First-principles data

BaSrRuNbO6 (#194)
functional: r²SCAN
volume of the unit cell (Z = 4): 528.8 Å³
volume per atom: 13.22 Å³

omega-phase Ti
functional: r2SCAN-L
volume of the unit cell: 51.05 Å³
number of atoms in the cell: 3

V5FeO9F3 (#38)
functional: PBE+U
volume of the unit cell (Z = 2): 399.6 Å³

CaCrO(PO4) (#15)
functional: r2SCAN+U
volume of the unit cell: 359.0 Å³
number of atoms in the cell: 32

Gd2MoO2 (#139)
functional: PBEsol
volume of the unit cell (Z = 2): 189.9 Å³
volume per atom: 18.99 Å³

MgNi2O3 (#164)
functional: rigid-ion Morse (force field)
volume of the unit cell (Z = 1): 55.81 Å³
volume per atom: 9.301 Å³

Sc2ZrTlP2S2 (#166)
functional: r²SCAN
volume of the unit cell (hexagonal axes, Z = 6): 1000 Å³

Ge9Si (#160)
functional: HSE06
volume of the unit cell (hexagonal axes): 679.1 Å³
number of formula units Z: 3